Calculations on KRhIO6 (P312) with r2SCAN yield a total spin moment of 1.00 μB/formula unit. Calculations on the cobalt zinc tungsten oxide CoZn2WO6 (#146) with r2SCAN yield a total spin moment of 0.00 μB/formula unit. Calculations on NiGaO(AsO4) (C2/c) with r2SCAN+U yield a total spin moment of 0.00 μB/formula unit. Calculations on Gd3Y5O12 (P1) with r2SCAN (remark: the magnetic order is undecided) yield a total spin moment of 7.0 μB/formula unit. Calculations on V5FeRu6 intermetallic (#65) with r2SCAN yield a total spin moment of 1.38 μB/formula unit. With PBE, we obtain for PtBaTeO6 (#149) a total spin moment of 0.00 μB/formula unit. With r2SCAN+U, we obtain for K2Cu5(OH)4Cl8·2H2O (#7) a total spin moment of 1.00 μB/formula unit. With r2SCAN, we obtain for TiMo intermetallic (#221) a total spin moment of 0.00 μB/formula unit. Calculations on Bi3O2Se3 (#139) with r2SCAN+rVV10 yield a total spin moment of 0.00 μB/formula unit. With r2SCAN, we obtain for AuCrS2 (R-3m) a total spin moment of 0.00 μB/formula unit. With PBEsol, we obtain for Ag2PbMnCl6 (R-3) (remark: another spin order may be lower) a total spin moment of 5.0 μB/formula unit. Calculations on the molybdenum oxide Mo19O49 (#1) with r2SCAN+U (remark: the magnetic order is undecided) yield a total spin moment of 4.00 μB/formula unit. With r2SCAN+rVV10, we obtain for AlGaZnTeSe3 (#1) a total spin moment of 0.00 μB/formula unit. Calculations on beta-BiKP2Se6 with PBE yield a total spin moment of 0.00 μB/formula unit. With PBE+U, we obtain for the cesium nickel oxide CsNi2O3 (#12) a total spin moment of 0.00 μB/formula unit. Calculations on MnHg3Se4 (P-42m) with HISS yield a total spin moment of 0.00 μB/formula unit.